First-principles data

Within r2SCAN, Al2Pd3Mg2 (R-3m) is found to have an interband part of Im ε(ω) at a photon energy of 3 eV of 5.4 and an interband part of Im ε(ω) at a photon energy of 5 eV of 5.3. Within r2SCAN, Heusler AlAu2Sc is found to have a Drude plasma frequency of 6.38 eV, a root mean square (RMS) electron velocity on the Fermi surface of 7.61 ×10⁵ m/s and a product of electrical resistivity ρ and carrier mean free path λ of 10.3 ×10⁻¹⁶ Ω m². Within r²SCAN+U, BiCuCr2O8 (I-4m2) is found to have a ΔE(VB1–VB2) of 0.08 eV. AlNi5Sb (P4/mmm) was studied in r2SCAN, where its Drude plasma frequency equals 2.82 eV, its root mean square (RMS) electron velocity on the Fermi surface equals 3.42 ×10⁵ m/s, its product of electrical resistivity ρ and carrier mean free path λ equals 24.6 ×10⁻¹⁶ Ω m², its lowest Drude plasma frequency equals 2.64 eV, its largest principal plasma frequency equals 3.16 eV and its product of bulk resistivity and mean free path (ρ_0λ) along the optimal axis equals 22.4 ×10⁻¹⁶ Ω m². Within r2SCAN, infinite-layer CuCaO2 (at T = 300 K) is found to have an upper cut-off frequency enclosing 50% of the integrated spectral thermal conductivity κ(ω) of 140 1/cm and an upper cut-off frequency enclosing 90% of the integrated spectral thermal conductivity κ(ω) of 289 1/cm. a (100)-oriented VTi7N8 surface (Fm-3m) (terminated by Ti3VN4 over Ti4N4) was studied in r2SCAN, where its workfunction equals 2.84 eV. Within PBEsol, a (001)-oriented InMgCa surface (P4/nmm) (slab thickness = 16.4 Å) is found to have a workfunction of 2.94 eV. Within r2SCAN, In3HfSc12 (P4/mmm) is found to have a net magnetic moment μ of 0.35 Bohr magnetons per atom. Within r²SCAN+rVV10 with HSE06 band edges, P21/m HfS3(001) on C2/c BiVO4(010) is found to have a valence-band offset (HfS3 minus BiVO4) of 1.31 eV. Within r²SCAN+rVV10, Bi4SnCa2 (I4/mmm) is found to have an unscreened free-carrier plasma energy ħω_p of 6.57 eV, an unscreened plasma energy (minimum over polarisation directions) of 4.33 eV, a lowest plasmon excitation energy of 12.55 eV, a quasi-static Q_LSPR (−ε_1/ε_2) at 633 nm of 1.5, a solar energy absorption of an opaque layer of 24 % and a VLT (10 nm film) of 35 %. Ga6NPSb4 (Pmm2) was studied in PBEsol, where its density of states within about 0.4 eV of the Fermi energy equals 0.114 states/eV per atom and its highest Γ-point phonon frequency of the simulation cell equals 564.1 1/cm. Within r2SCAN, PtTa2Ti (Ama2) is found to have a volume per atom of 16.7 Å³/atom.